Calculated properties

Q: What does r2SCAN with HSE06 band edges give for Mn on Ba's site in cubic BaF2 [Fm-3m]?
A: The number of unpaired electrons in the -3 charge state is 4.

Q: What does DFT-r2SCAN give for the (10-14) surface of NaLuO2 [R-3m]?
A: The surface ionization potential is 4.50 eV.

Q: What does DFT-r2SCAN give for Zr4PdGa [I422]?
A: The plasma frequency is 2.67 eV, the Fermi-surface rms average of vF is 2.27 ×10⁵ m/s, the ρ·λ is 18.3 ×10⁻¹⁶ Ω m², the ωp,min is 2.06 eV, the ħω_p (max) is 3.59 eV and the product of bulk resistivity and mean free path (ρ0λ) along the optimal axis is 11.9 ×10⁻¹⁶ Ω m².

Q: What does r2SCAN + SOC give for CrRhAs2 [#31]?
A: The orbital contribution to the Rh magnetic moment with spins oriented along the c axis is 0.005 μB and the Rh orbital moment for magnetization along the b axis is 0.006 μB.

Task: estimate the r2SCAN+U result for Ce2AcUO8 [#47].
Answer: electric field gradient (EFG) Vzz at actinium nuclei -2.36 ×10²¹ V/m² and Ac quadrupolar asymmetry parameter ηQ 0.85

Q: What does r2SCAN with HSE06 band edges give for Mg on the In site in CaFe2O4-type SrIn2O4 (4c lattice site at (0.07, 0.25, 0.39) in reduced coordinates)?
A: The number of unpaired electrons in the +1 charge state is 0.00, the number of unpaired electrons in the 0 charge state is 1 and the number of unpaired electrons in the -1 charge state is 0.00.

Q: What does DFT-r2SCAN give for NaO3 [#44]?
A: The lowest optical phonon frequency ω_opt(Γ) is 145 cm⁻¹.

Q: What does DFT-r2SCAN give for Zr3Al2 [#136]?
A: The lattice parameter a is 7.656 Å, the c-axis length is 6.985 Å, the volumetric mass density is 5.315 g/cm³, the ⟨dNN⟩ is 2.783 Å and the shortest interatomic distance is 2.617 Å.
In the lab, it shows a = 7.645, c = 7.012 Å (tetragonal) and a density of 5.34 g/cm³ (X-ray density).

Task: estimate the HSE06+BSE result for C6H8Al2O4 [#2].
Answer: binding energy of the lowest zero-momentum exciton 1.372 eV, energy of the lowest optically active exciton 2.953 eV and refractive index at 589 nm including excitonic effects 1.891

Task: estimate the DFT-r2SCAN result for the α-Sr2V2O7 (010) surface [#2] (terminated by O over 2 O, from the bulk band edges).
Answer: surface EA 3.95 eV

Q: What does r2SCAN shifted to the HSE06 gap give for TiSnF6 [#12]?
A: The refractive index in the long-wavelength limit is 1.67, the electronic dielectric constant is 2.77, the refractive index at a wavelength of 589 nm is 1.71, the static electronic birefringence is 0.011, the Δn at 589 nm is 0.017 and the Abbe coefficient is 20.

Q: What does r2SCAN with HSE06 band edges give for a vacant Ge site in ZrGeO4 [#88]?
A: The (1-/2-) thermodynamic transition level above the valence band edge is 2.29 eV, the (1-/2-) thermodynamic transition level below the conduction band edge is 3.48 eV, the (2-/4-) thermodynamic transition level above the valence band edge is 2.39 eV and the (2-/4-) thermodynamic transition level below the conduction band edge is 3.39 eV.

Task: estimate the DFT-r2SCAN result for Ca2Au2Ag2SiGe3 [#5].
Answer: heat of formation -0.41 eV atom⁻¹

Q: What does WC give for Cu3Ge [P63/mmc]?
A: The average volume per atom is 12.4 Å³/atom.

Task: estimate the DFT-r2SCAN result for Al on Ge's site next to a vacancy of O in rutile GeO2 [P42/mnm].
Answer: (1+/1-) thermodynamic transition level above the valence band edge 1.95 eV

Q: What does DFT-r2SCAN give for La2IrAgZn4 [Amm2]?
A: The average Bader volume of La is 22.1 Å3, the average Bader volume of Ir is 24.9 Å3, the average Bader volume of Ag is 21.6 Å3 and the average Bader volume of Zn is 17.4 Å3.

Q: What does r2SCAN+rVV10 give for Pm-3m PrMg(111) on R-3m PtCoO2(0001)?
A: The work of separation W_sep is 4.92 J/m², the shortest film–substrate distance is 2.63 Å and the contact potential difference is -2.68 eV.

Q: What does r2SCAN+rVV10 with HSE06 band edges give for a ZnGeN2 (010)/BaSb2O6 (10-12) heterostructure?
A: The valence-band offset (ZnGeN2 minus BaSb2O6) is 2.30 eV and the conduction-band offset (ZnGeN2 minus BaSb2O6) is 0.70 eV.

Q: What does DFT-r2SCAN give for TaV2Ga [P4/mmm]?
A: The CIELAB lightness L* is 79, the a* is -2, the b* (CIELAB color) is 5 and the CIE 1976 a,b chroma is 5.

Q: What does r2SCAN+rVV10 give for Sr2Rh3AuBi4 [#115]?
A: The electric field gradient (EFG) Vzz at strontium nuclei is -0.61 ×10²¹ V/m², the Sr quadrupolar asymmetry parameter ηQ is 0.61, the magnitude of e²qQ/h at the Sr site is 4.52 MHz and the frequency of the uppermost Sr NQR line is 0.731 MHz.

Q: What does DFT-HSE06 give for the Cd(NH3)2B6O10N2H6 (010) surface [#43] (terminated by H over 2 H, N, H, H and N, from the bulk band edges)?
A: The surface EA is -1.63 eV.

Task: estimate the r2SCAN+rVV10 shifted to the HSE06 gap result for Tl2ScNpSe4 [#10].
Answer: computed onset–gap separation (E_onset − E_gap) 0.14 eV, energy at which direct absorption first reaches 10 per micrometre 1.91 eV, direct optical absorption coefficient α at λ = 589 nm 16 per μm and theoretical maximum power conversion efficiency of a 0.5 μm thick solar cell from direct absorption 28.0 %

Q: What does PET-OMat-S (machine-learned potential) give for CsLuSTe [#160]?
A: The Hill shear modulus is 20.85 GPa, the polycrystalline Young's modulus (Hill) is 51.99 GPa, the elastic modulus C11 is 62.93 GPa, the elastic modulus C12 is 18.50 GPa, the elastic modulus C13 is 19.09 GPa and the elastic modulus C33 is 68.93 GPa.

Q: What does DFT-r2SCAN give for CoRu3As8 [P2/m]?
A: The Co 3d electron count per atom (filled states) is 7.9, the band center ε_3d − EF of occupied Co states is -2.00 eV, the Ru 4d electron count per atom (filled states) is 7.3, the band center ε_4d − EF of occupied Ru states is -2.86 eV, the As 4s electron count per atom (filled states) is 1.6 and the band center ε_4s − EF of occupied As states is -11.37 eV.